We ran PBEsol on C incorporated on the O sublattice in spinel Mg2VO4 (substituted fraction x = 1/16) and found that its lattice constant a is 8.349 Å, its mean distance from the doped site to its nearest neighbour is 1.695 Å and its change in volume per atom is 0.788 %.